DFT results

formula; symmetry; method; result
tetragonal PbIF; P4/nmm; r²SCAN+rVV10; "root mean square atomic displacement (Pb, ∥ c, 298 K) 0.170 Å; Pb RMS displacement ⊥ c at 298 K 0.130 Å; root mean square atomic displacement (I, ∥ c, 298 K) 0.158 Å; I RMS displacement ⊥ c at 298 K 0.126 Å; root mean square atomic displacement (F, ∥ c, 298 K) 0.164 Å; F RMS displacement ⊥ c at 298 K 0.131 Å"
LBO (LiB3O5); Pna21; r²SCAN; "rms displacement of O along the a axis at 298 K 0.090 Å; b-axis RMS displacement of O at 298 K 0.078 Å; root mean square atomic displacement (O, ∥ c, 298 K) 0.091 Å"
Zn3GaRhO6; R3m; r²SCAN; "root mean square atomic displacement (Zn, ∥ c, 298 K) 0.078 Å; Zn RMS displacement ⊥ c at 298 K 0.083 Å; root mean square atomic displacement (Ga, ∥ c, 298 K) 0.076 Å; Ga RMS displacement ⊥ c at 298 K 0.064 Å; root mean square atomic displacement (Rh, ∥ c, 298 K) 0.060 Å; Rh RMS displacement ⊥ c at 298 K 0.053 Å"
trigonal silver magnesium gallium fluoride AgMgGaF6; P-31c; r²SCAN; "root mean square atomic displacement (Ag, ∥ c, 298 K) 0.112 Å; Ag RMS displacement ⊥ c at 298 K 0.134 Å; root mean square atomic displacement (Mg, ∥ c, 298 K) 0.137 Å; Mg RMS displacement ⊥ c at 298 K 0.098 Å; root mean square atomic displacement (Ga, ∥ c, 298 K) 0.123 Å; Ga RMS displacement ⊥ c at 298 K 0.094 Å"
orthorhombic LiAlSiO4·H2O; Pna2_1; r²SCAN; "rms displacement of Li along the a axis at 298 K 0.130 Å; b-axis RMS displacement of Li at 298 K 0.112 Å; root mean square atomic displacement (Li, ∥ c, 298 K) 0.102 Å; rms displacement of Al along the a axis at 298 K 0.074 Å; b-axis RMS displacement of Al at 298 K 0.076 Å; root mean square atomic displacement (Al, ∥ c, 298 K) 0.073 Å"
monoclinic yttrium copper selenide YCuSe2; C2/m; r²SCAN; "rms displacement of Y along the a axis at 298 K 0.097 Å; b-axis RMS displacement of Y at 298 K 0.085 Å; root mean square atomic displacement (Y, ∥ c, 298 K) 0.089 Å; rms displacement of Cu along the a axis at 298 K 0.119 Å; b-axis RMS displacement of Cu at 298 K 0.119 Å; root mean square atomic displacement (Cu, ∥ c, 298 K) 0.128 Å"
tetragonal CuBa2O2F2; I4/mmm; r²SCAN; "root mean square atomic displacement (F, ∥ c, 298 K) 0.108 Å; F RMS displacement ⊥ c at 298 K 0.137 Å"
monoclinic YScO4; Cm; r²SCAN; "rms displacement of Y along the a axis at 298 K 0.061 Å; b-axis RMS displacement of Y at 298 K 0.058 Å; root mean square atomic displacement (Y, ∥ c, 298 K) 0.062 Å; rms displacement of Sc along the a axis at 298 K 0.067 Å; b-axis RMS displacement of Sc at 298 K 0.068 Å; root mean square atomic displacement (Sc, ∥ c, 298 K) 0.060 Å"
GaAlAsP; R3m; r²SCAN; "root mean square atomic displacement (Ga, ∥ c, 298 K) 0.088 Å; Ga RMS displacement ⊥ c at 298 K 0.086 Å; root mean square atomic displacement (Al, ∥ c, 298 K) 0.086 Å; Al RMS displacement ⊥ c at 298 K 0.088 Å; root mean square atomic displacement (As, ∥ c, 298 K) 0.082 Å; As RMS displacement ⊥ c at 298 K 0.083 Å"
orthorhombic magnesium hafnium nitride MgHfN2; Pnma; r²SCAN; "rms displacement of N along the a axis at 298 K 0.071 Å; b-axis RMS displacement of N at 298 K 0.062 Å; root mean square atomic displacement (N, ∥ c, 298 K) 0.071 Å"
orthorhombic Ca2Al3O8H3; Cmce; r²SCAN; "rms displacement of Ca along the a axis at 298 K 0.082 Å; b-axis RMS displacement of Ca at 298 K 0.092 Å; root mean square atomic displacement (Ca, ∥ c, 298 K) 0.098 Å; rms displacement of Al along the a axis at 298 K 0.070 Å; b-axis RMS displacement of Al at 298 K 0.072 Å; root mean square atomic displacement (Al, ∥ c, 298 K) 0.075 Å"
orthorhombic cesium potassium cobalt chloride Cs2KCoCl6; Immm; r²SCAN+U+rVV10; "rms displacement of Co along the a axis at 298 K 0.120 Å; b-axis RMS displacement of Co at 298 K 0.119 Å; root mean square atomic displacement (Co, ∥ c, 298 K) 0.118 Å; rms displacement of Cl along the a axis at 298 K 0.200 Å; b-axis RMS displacement of Cl at 298 K 0.204 Å; root mean square atomic displacement (Cl, ∥ c, 298 K) 0.197 Å"
monoclinic Ge2V2O7; C2/c; r²SCAN+U; "rms displacement of O along the a axis at 298 K 0.106 Å; b-axis RMS displacement of O at 298 K 0.097 Å; root mean square atomic displacement (O, ∥ c, 298 K) 0.115 Å"
tetragonal copper manganese indium telluride CuMnIn2Te4; I-42m; r²SCAN+rVV10; "root mean square atomic displacement (Te, ∥ c, 298 K) 0.166 Å; Te RMS displacement ⊥ c at 298 K 0.152 Å"
monoclinic CuSrP2O7; P2_1/c; r²SCAN; "rms displacement of Sr along the a axis at 298 K 0.084 Å; b-axis RMS displacement of Sr at 298 K 0.090 Å; root mean square atomic displacement (Sr, ∥ c, 298 K) 0.091 Å; rms displacement of Cu along the a axis at 298 K 0.095 Å; b-axis RMS displacement of Cu at 298 K 0.073 Å; root mean square atomic displacement (Cu, ∥ c, 298 K) 0.076 Å"
Zn3Mn9O16; P-4m2; r²SCAN+U; "root mean square atomic displacement (Zn, ∥ c, 298 K) 0.077 Å; Zn RMS displacement ⊥ c at 298 K 0.075 Å; root mean square atomic displacement (Mn, ∥ c, 298 K) 0.077 Å; Mn RMS displacement ⊥ c at 298 K 0.064 Å; root mean square atomic displacement (O, ∥ c, 298 K) 0.084 Å; O RMS displacement ⊥ c at 298 K 0.071 Å"
orthorhombic TiLa2O5; -; r²SCAN; "rms displacement of O along the a axis at 298 K 0.092 Å; b-axis RMS displacement of O at 298 K 0.081 Å; root mean square atomic displacement (O, ∥ c, 298 K) 0.103 Å"
monoclinic rubidium copper chloride RbCuCl3; C2/c; r²SCAN+rVV10; "rms displacement of Rb along the a axis at 298 K 0.165 Å; b-axis RMS displacement of Rb at 298 K 0.162 Å; root mean square atomic displacement (Rb, ∥ c, 298 K) 0.209 Å; rms displacement of Cu along the a axis at 298 K 0.139 Å; b-axis RMS displacement of Cu at 298 K 0.142 Å; root mean square atomic displacement (Cu, ∥ c, 298 K) 0.143 Å"
tetragonal barium copper vanadium oxide BaCu2V2O8; I-42d; r²SCAN; "root mean square atomic displacement (Ba, ∥ c, 298 K) 0.100 Å; Ba RMS displacement ⊥ c at 298 K 0.097 Å; root mean square atomic displacement (Cu, ∥ c, 298 K) 0.070 Å; Cu RMS displacement ⊥ c at 298 K 0.092 Å; root mean square atomic displacement (V, ∥ c, 298 K) 0.074 Å; V RMS displacement ⊥ c at 298 K 0.076 Å"
hexagonal calcium vanadium nitride Ca6VN5; P6_3/mcm; r²SCAN; "root mean square atomic displacement (Ca, ∥ c, 298 K) 0.103 Å; Ca RMS displacement ⊥ c at 298 K 0.099 Å; root mean square atomic displacement (V, ∥ c, 298 K) 0.092 Å; V RMS displacement ⊥ c at 298 K 0.067 Å; root mean square atomic displacement (N, ∥ c, 298 K) 0.125 Å; N RMS displacement ⊥ c at 298 K 0.090 Å"